DFT results

intermetallic Ru2Ga2Al (I4/mmm, #139) | r2SCAN meta-GGA | rigidity modulus: 93 GPa | elastic modulus: 240 GPa
intermetallic BaZnBi2 (I4/mmm, #139), (114) surface plane | GGA-PBEsol | surface energy: 0.54 J/m²
cobalt manganese nitride (Co2MnN3) (I-4m2, #119) | r2SCAN meta-GGA | mass density: 5.93 g/cm³ | energy relative to competing phases: 93 meV atom⁻¹ | atomization energy per atom: 4.62 eV per atom | electronic density of states at the Fermi level N(E_F): 0.43 per eV per atom
strontium nickel germanide (SrNiGe) (Pnma, #62) | r2SCAN meta-GGA | ρ (I ∥ a) at 300 K: 150 μΩ·cm | b-axis resistivity at 300 K: 39 μΩ·cm | electrical resistivity along the c axis at 300 K: 58 μΩ·cm
calcium tin fluoride (CaSn2F6) (P-1, #2), CB electrons | HSE06 with spin–orbit coupling | Seebeck coefficient α for a doping density of 1e+18/cm³ at 900 K: -707 μV K⁻¹ | Seebeck coefficient α for a doping density of 1e+19/cm³ at 900 K: -509 μV K⁻¹ | Seebeck coefficient α for a doping density of 1e+20/cm³ at 900 K: -314 μV K⁻¹ | Seebeck coefficient α for a doping density of 1e+21/cm³ at 900 K: -139 μV K⁻¹
GeTe (germanium monotelluride) (Pnma, #62) | r2SCAN+rVV10 and r2SCAN | mean longitudinal optical phonon energy: 20 meV
intermetallic Ni5Cu2Zn5 (C2/m, #12) | r2SCAN meta-GGA | Re ε_r at 633 nm wavelength: -6.8 | absorptive part ε_2 of the complex permittivity for 633 nm light: 14
cobalt scandium iodide (CoSc7I12) (R-3, #148), (10-10) surface plane, top layer I, then I, I (out of ScI), Sc (out of ScI), I, Sc, I, I, Sc and CoSc | r2SCAN+rVV10 | I surface-atom displacement along the outward normal, referenced to the slab center: -0.06 angstrom
FeInB2O6 (R-3, #148), +2% uniaxial strain along [11-20] | MACE-MPA-0 (machine-learned potential) (remark: not the ground state) | cell volume per atom: 10.1 Å3/atom
Hf2SeS2 (Immm, #71) | r2SCAN meta-GGA | ρλ figure of merit along the worst transport axis: 36.0 ×10⁻¹⁶ Ω m²
intermetallic RhPd14Ga (Amm2, #38) | r2SCAN meta-GGA | Drude plasma energy ħΩ_p: 3.87 eV | root-mean-square Fermi velocity: 2.69 ×10⁵ m/s | ρ_0λ product: 11.0 ×10⁻¹⁶ Ω m² | ħω_p,min: 2.93 eV | maximum plasma frequency: 4.30 eV | resistivity–mean free path product along the best axis: 9.02 ×10⁻¹⁶ Ω m²
2H-SnS2 (P-3m1), (0001) surface, ending in S over Sn | r2SCAN+rVV10 | surface energy: 0.14 J/m²
Ag2CsBrCl2 (P2_1/m, #11) | r2SCAN+rVV10 shifted to the HSE06 gap | long-wavelength refractive index: 1.87 | ε_inf: 3.51 | RI at 589 nm: 1.92 | Δn(λ → ∞): 0.022 | birefringence at a wavelength of 589 nm: 0.032 | Abbe number: 23
rhombohedral BiFeO3 (R3c), +2% biaxial strain in the (11-20) plane, other dimensions held | HSE06 hybrid DFT (remark: doubtful) | direction-averaged hole mass m_h (harmonic mean): 1.847 m₀
CdS (P63mc) | r2SCAN meta-GGA | powder SHG coefficient: 8.61 pm/V | d_max for E(2ω) ∥ E(ω): 15.4 pm/V | Miller's delta: 0.097 pm/V
barium palladium iridium oxide (BaPdIrO6) (P312, #149) | r2SCAN and HSE06 | static ε_r: 13.9
intermetallic Tb2CoGa8 (P4/mmm, #123) | r2SCAN meta-GGA (remark: metallic, and in good metals electrons carry most of the heat) | ratio of bulk to shear moduli (K/G): 1.56 | speed of sound (longitudinal): 4.50 km s⁻¹ | v_t: 2.65 km s⁻¹ | Debye-averaged speed of sound: 2.93 km s⁻¹ | T_Debye: 335 K | minimal lattice thermal conductivity (k_min): 0.80 W/mK
intermetallic MgNi4Zn (F-43m, #216) | r2SCAN meta-GGA | absorption cross section per unit volume of a small sphere in water from 400 to 700 nm: 21 μm²/μm³ | absorption cross section per unit volume of a small sphere in water from 700 to 1350 nm: 4.7 μm²/μm³
Rb3Cs3Cd6AsP5 (P31m) | MS0 | direction-averaged hole mass m_h (harmonic mean): 0.107 m₀
a-Si-Mg-La-O (cation ratio Si:Mg:La = 66:18:16) | a learned potential | ρ: 3.096 g/cm³ | atom density: 70.010 atoms/nm³ | coordination number averaged over all cations: 4.585
Y2WC2 (P42/mnm) | r2SCAN meta-GGA | bare Drude plasma energy: 2.32 eV | minimum unscreened ħω_p over polarizations: 1.99 eV | lowest volume plasmon energy E_p: 16.94 eV | fraction of incident sunlight absorbed by an opaque specimen: 53 % | daylight transmission at 10 nm thickness: 37 % | width of the hyperbolic region: 0.00 eV
wurtzite zinc(II) oxide (P6_3mc, #186), +2.4% biaxial strain in the (10-10) plane | r2SCAN meta-GGA | strain energy E_s: 8.205 meV atom⁻¹ | direction-averaged in-plane stress σ_ip (positive for tension): 4.675 GPa
Hf6Os7Al16 (Fm-3m) | r2SCAN meta-GGA | 5d orbital population per Hf atom (occupied states): 3.0 | occupied Hf 5d band center relative to the Fermi level: -2.35 eV | 5d orbital population per Os atom (occupied states): 7.3 | occupied Os 5d band center relative to the Fermi level: -2.81 eV | 3p orbital population per Al atom (occupied states): 2.2 | occupied Al 3p band center relative to the Fermi level: -3.98 eV
KMgCl3 (potassium magnesium chloride) (P4/mbm, #127), positive charge carriers (holes) | r2SCAN with spin–orbit coupling | Seebeck coefficient α for a doping density of 1e+18/cm³ at 600 K: 754 μV K⁻¹ | Seebeck coefficient α for a doping density of 1e+19/cm³ at 600 K: 556 μV K⁻¹ | Seebeck coefficient α for a doping density of 1e+20/cm³ at 600 K: 359 μV K⁻¹ | Seebeck coefficient α for a doping density of 1e+21/cm³ at 600 K: 169 μV K⁻¹
Ca2Ge (dicalcium germanide) (Pnma, #62), lanthanum on the calcium site, site 4c at 0.02 0.25 0.18 | r2SCAN with HSE06 band edges | (+/0) thermodynamic transition level above the valence band edge: 0.73 eV | donor ionization energy (+/0): 0.01 eV
cubic zinc sulphide | Boltzmann equation in the hybrid HSE06 | wave-like tunneling fraction of κ_L at 300 K from the Boltzmann transport equation with HSE06: 1.01 % | ratio of maximum to minimum directional lattice thermal conductivity at 300 K from the Boltzmann transport equation with HSE06: 1.00 | HSE06 lattice thermal conductivity along the least conductive direction at 300 K: 35.4 W/mK | mode-averaged relative phonon linewidth ⟨Γ/ω⟩ (HSE06 + BTE, 300 K): 1.93 % | average lattice thermal conductivity at 300 K from the Boltzmann transport equation (HSE06): 35.43 W/mK; vs experimental value: thermal conductivity = 26.4 W/(m K) (zincblende, 273 K, natural mineral)
intermetallic Zn3Al13 (Amm2, #38) | r2SCAN meta-GGA | K_0: 91 GPa
Ag2KSbS4 (I-42m, #121) | r2SCAN with spin–orbit coupling | spin splitting ΔE_VB: 0.00 meV | SOC-induced conduction-band spin splitting: 0.00 meV
ZnSnP14 (Pnma) | PET-MAD-S 1.6 (machine-learned potential) | cell volume per atom: 21.3 Å3/atom
CsNaRuCl6 (C2) | r2SCAN+rVV10 | EFG V_zz (Cs): -5.97 ×10²¹ V/m² | asymmetry parameter of the electric field gradient at Cs: 0.40 | Cs quadrupolar coupling constant C_Q (absolute value): 0.495 MHz | highest ν_NQR(Cs): 0.104 MHz | EFG V_zz (Na): -0.50 ×10²¹ V/m² | asymmetry parameter of the electric field gradient at Na: 0.74
Ca7MgV8O16 (C2/m) | HSE06 hybrid DFT | net magnetization: 0.00 μ_B/atom
Be(0001) [P6_3/mmc]/CaMg2Bi2(0001) [P-3m1] junction | r2SCAN+rVV10 | minimum interfacial distance: 2.42 angstrom | interface dipole: 1.83 eV